When SrAg2O4 (space group I4_1/a, no. 88) is calculated with GGA-PBEsol, the conventional cell volume (28 atoms) is 378.8 Å³. When Ir7Sn (space group Fm-3m, no. 225) is calculated with SOGGA, the conventional cell volume (32 atoms) is 463.9 Å³. When MoWTe4 (space group Pmn2_1, no. 31) is calculated with rVV10, the conventional cell volume is 323.2 Å³ and the number of atoms in the cell is 12. We ran GGA-PBEsol on In3GaAs3P (space group Amm2) and found that its conventional cell volume is 417.2 Å³ and its number of atoms in the cell is 16. We ran CHGNet 0.3.0 (machine-learned potential) on V2GeO4F2 (space group Pnma) and found that its conventional cell volume is 438.5 Å³ and its number of formula units Z is 4. When W3Te4 (space group P6_3/m, no. 176) is calculated with GGA-PBEsol, the conventional cell volume is 326.0 Å³ and the number of atoms in the cell is 14. When InAlSb2 (space group I-42d) is calculated with r2SCAN+rVV10, the conventional cell volume is 507.2 Å³, the number of atoms in the cell is 16 and the volume per atom is 31.70 Å³. When GaAl3Sb4 (space group Amm2, no. 38) is calculated with PET-MAD-S 1.6 (machine-learned potential), the conventional cell volume (16 atoms) is 470.5 Å³. We ran r²SCAN on La4CH2Br2 (space group R-3m) and found that its conventional cell volume (hexagonal axes, Z = 3) is 612.4 Å³ and its volume per atom is 22.68 Å³. When Mg4SSe2Te (space group Cm, no. 8) is calculated with PET-OMAD-S (machine-learned potential), the conventional cell volume is 428.2 Å³ and the number of formula units Z is 2. When Li3Mg (space group I4/mmm, no. 139) is calculated with r²SCAN, the conventional cell volume is 160.4 Å³ and the number of atoms in the cell is 8. When CuAu-ordered Ga2AsP is calculated with PBE+D3, the conventional cell volume is 88.71 Å³ and the number of atoms in the cell is 4.